{"formula": "Hf4RhCu", "sg": "P4/mmm", "xc": "PBEsol+DMFT", "electronic heat capacity coefficient γ [mJ/(mol K²)]": 8.040}
{"formula": "Ta3Ru2", "sg": "P4/mmm", "xc": "r2SCAN", "energy above hull [meV/atom]": 62, "cohesive energy [eV/atom]": 7.61, "states at Fermi level [per eV per atom]": 0.80, "unenhanced Sommerfeld coefficient [mJ/(mol K²)]": 9.40, "density [g/cm³]": 15.29, "formation energy with spin-orbit coupling [eV/atom]": -0.331}